Formula & Symmetry & Case & Functional & Remark & CBM depth below vacuum [eV] \\
\hline
V$_{2}$NdK$_{3}$O$_{8}$ & P2$_{1}$/m & (001)-oriented surface, O (out of KVO$_{2}$) termination above KVO (out of KVO$_{2}$) and 2 O, from the bulk band edges & DFT-r2SCAN & 4f levels left out & 3.22 \\
MnBi$_{2}$Se$_{4}$ & C2/m & (101)-oriented surface, Se termination above Se and Se, from the bulk band edges & r²SCAN+rVV10 & - & 4.26 \\
TeSe$_{2}$ & R$\bar{3}$m & (0001)-oriented surface, Se termination above Te, from the bulk band edges & r²SCAN+rVV10 & - & 5.35 \\
Co$_{2}$K$_{6}$O$_{7}$ & P2$_{1}$/c & (10$\bar{2}$)-oriented surface, O termination above K, from the bulk band edges & DFT-HSE06 & - & 1.43 \\
InZnPS & R3m & (11$\bar{2}$0)-oriented surface, InZnPS termination above InZnPS, from the bulk band edges & DFT-HSE06 & - & 3.97 \\
BeB$_{2}$C$_{2}$ & Pmmn & (011)-oriented surface, 2 C termination above Be, from the bulk band edges & DFT-HSE06 & - & 4.79 \\
VOF$_{3}$ & P2$_{1}$/c & (001)-oriented surface, F termination above F, from the bulk band edges & r²SCAN+rVV10 & - & 6.55 \\
hexagonal perovskite NiRbCl$_{3}$ & - & (21$\bar{3}$0)-oriented surface, Cl termination above Cl, Rb and Cl, from the bulk band edges & r²SCAN+U & - & 3.72 \\
HgCu$_{2}$SiTeS$_{3}$ & Cm & (110)-oriented surface, half a plane of Hg termination above Te, from the bulk band edges & DFT-HSE06 & - & 3.80 \\
orthorhombic GaScSr$_{2}$O$_{5}$ & - & (110)-oriented surface, half a plane of Sc termination above SrO, from the bulk band edges & DFT-HSE06 & - & -0.14 \\
Mg2Si2AsP3 & C2 & (100) surface, ending in half a plane of AsP over MgSi, from the bulk band edges & DFT-HSE06 & - & 4.12 \\
SrH$_{4}$N$_{2}$ & I4$_{1}$/amd & (110)-oriented surface, 7.7 Å thick layer & DFT (LDA) & - & 1.85 \\
BiPbFr & Imm2 & (010)-oriented surface, 10.8 Å thick layer & DFT-r2SCAN & - & 2.86 \\
anti-Ruddlesden–Popper Ba$_{4}$As$_{2}$O & I4/mmm & (101)-oriented surface, half a plane of BaO termination above Ba, from the bulk band edges & DFT-HSE06 & - & 1.08 \\
CaZnFe(AsO4)2(O2) & P-1 & (010) surface, ending in Ca (out of CaFe) over O, from the bulk band edges & r²SCAN+U & - & 4.84 \\
TaCa$_{2}$Na$_{3}$O$_{6}$ & Fddd & (001)-oriented surface, 14.6 Å thick layer & r²SCAN+rVV10 & - & 0.83 \\
CuBaSbSe$_{3}$ & P2$_{1}$/m & (010)-oriented surface, 8.2 Å thick layer & DFT-r2SCAN & - & 2.97 \\
C$_{2}$H$_{10}$CdCl$_{4}$N$_{2}$ & P2$_{1}$/c & (100)-oriented surface, Cl termination above Cd, from the bulk band edges & r²SCAN+rVV10 & - & 3.55 \\
Ag$_{2}$NaCl$_{3}$ & I4/mmm & (100)-oriented surface, 9.7 Å thick layer & AM05 & - & 3.38 \\
OsSbS & P2$_{1}$/c & (100)-oriented surface, S termination above Os, from the bulk band edges & DFT-HSE06 & - & 3.46 \\
SmCsS$_{2}$ & R$\bar{3}$m & (10$\bar{1}$1)-oriented surface, half a plane of Cs termination above S, from the bulk band edges & r²SCAN+rVV10 & 4f levels left out & 1.95 \\
Sr$_{3}$BO$_{3}$P & P6$_{3}$/mmc & (11$\bar{2}$4)-oriented surface, O termination above Sr, from the bulk band edges & DFT-r2SCAN & - & -0.33 \\
Ruddlesden-Popper Fe$_{2}$Sr$_{3}$O$_{6}$ & I4/mmm & (001)-oriented surface, O termination above Sr, from the bulk band edges & DFT-HSE06 & - & 1.61 \\
CuAlTe2 & I-42d & (101) surface, ending in Te over Al, from the bulk band edges & r²SCAN+rVV10 & - & 3.30 \\